Computed values

Compound	Symmetry	Method	Result
Ba2Pt6GaGe	R-3m	DFT-r2SCAN	ρλ along the worst axis 62.8 ×10⁻¹⁶ Ω m²
AuYSi2	Cmcm, No. 63	DFT-r2SCAN	ρλ along the worst axis 21.0 ×10⁻¹⁶ Ω m²
CuIrCa2	Amm2, No. 38	DFT-r2SCAN	ρλ along the worst axis 63.8 ×10⁻¹⁶ Ω m²
SnRhLa	P-62m, No. 189	DFT-r2SCAN	ρλ along the worst axis 22.9 ×10⁻¹⁶ Ω m²
Ga2Pu	P6/mmm, No. 191	DFT-r2SCAN	ρλ along the worst axis 17.8 ×10⁻¹⁶ Ω m²; spin polarisation of the current 13 %
Sn2PtCa8	C2/m, No. 12	DFT-r2SCAN	ρλ along the worst axis 91.2 ×10⁻¹⁶ Ω m²
PdSbAs2	C2/m, No. 12	DFT-r2SCAN	ρλ along the worst axis 16.4 ×10⁻¹⁶ Ω m²
NiLaSi3	I4mm, No. 107	DFT-r2SCAN	ρλ along the worst axis 52.4 ×10⁻¹⁶ Ω m²
Al9La5	R-3m, No. 166	DFT-r2SCAN	ρλ along the worst axis 25.0 ×10⁻¹⁶ Ω m²; spin polarisation of the current 10 %
Rh3IrIn4	P4/mmm	DFT-r2SCAN	ρλ along the worst axis 20.8 ×10⁻¹⁶ Ω m²
Be3Pt4Ta	P4/mmm, No. 123	DFT-r2SCAN	ρλ along the worst axis 19.0 ×10⁻¹⁶ Ω m²
PtNiGe2	Pmn21, No. 31	DFT-r2SCAN	ρλ along the worst axis 19.3 ×10⁻¹⁶ Ω m²
Pd2Ca4Ba	Ima2, No. 46	DFT-r2SCAN	ρλ along the worst axis 60.4 ×10⁻¹⁶ Ω m²
ScRuCuAl	Pmmm	DFT-r2SCAN	ρλ along the worst axis 13.2 ×10⁻¹⁶ Ω m²
Am2RbCl8	C2/m, No. 12	r2SCAN+rVV10	ρλ along the worst axis 163 ×10⁻¹⁶ Ω m²; spin polarisation of the current 100 %
Zn3PdTi2	Cmmm, No. 65	DFT-r2SCAN	ρλ along the worst axis 30.1 ×10⁻¹⁶ Ω m²; spin polarisation of the current 16 %
Al5ZrSc2	I4/mmm, No. 139	DFT-r2SCAN	ρλ along the worst axis 31.7 ×10⁻¹⁶ Ω m²; spin polarisation of the current -8 %
Cu3SnS4	I-42m	DFT-r2SCAN	ρλ along the worst axis 22.4 ×10⁻¹⁶ Ω m²
Hf4N5	I4/m, No. 87	DFT-r2SCAN	ρλ along the worst axis 25.4 ×10⁻¹⁶ Ω m²
Zn7Ag5	C2/m, No. 12	DFT-r2SCAN	ρλ along the worst axis 11.3 ×10⁻¹⁶ Ω m²
Cu3SbSe4	Pmn21, No. 31	DFT-r2SCAN	ρλ along the worst axis 142 ×10⁻¹⁶ Ω m²
CuFeV	Cmcm, No. 63	DFT-r2SCAN	ρλ along the worst axis 18.9 ×10⁻¹⁶ Ω m²; spin polarisation of the current -10 %
Ga4In2La3	C2/m, No. 12	DFT-r2SCAN	ρλ along the worst axis 31.1 ×10⁻¹⁶ Ω m²
Ba4N12Te	R-3, No. 148	DFT-r2SCAN	ρλ along the worst axis 77.2 ×10⁻¹⁶ Ω m²
AlNi12Sb3	P4/mmm, No. 123	DFT-r2SCAN	ρλ along the worst axis 38.5 ×10⁻¹⁶ Ω m²
Re4YB4	P42/nmc, No. 137	DFT-r2SCAN	ρλ along the worst axis 34.8 ×10⁻¹⁶ Ω m²
Ga3Mg9Ca	C2/m, No. 12	DFT-r2SCAN	ρλ along the worst axis 17.7 ×10⁻¹⁶ Ω m²
Ru5Mg2B4	Pbam, No. 55	DFT-r2SCAN	ρλ along the worst axis 31.4 ×10⁻¹⁶ Ω m²
Au2Pt	P-3m1, No. 164	DFT-r2SCAN	ρλ along the worst axis 11.5 ×10⁻¹⁶ Ω m²
BiReO4	Cmcm	DFT-r2SCAN	ρλ along the worst axis 673 ×10⁻¹⁶ Ω m²
Al3V4Y2N3	C2/c, No. 15	DFT-r2SCAN	ρλ along the worst axis 99.7 ×10⁻¹⁶ Ω m²
Fe3Mn3MgP4	P-6m2, No. 187	DFT-r2SCAN	ρλ along the worst axis 42.9 ×10⁻¹⁶ Ω m²; spin polarisation of the current 96 %